DFT results

crystal  space group  functional  unit cell volume (12 atoms) [Å³]
S1 Te2 Zn3  Imm2  DFT (PBEsol)  297.3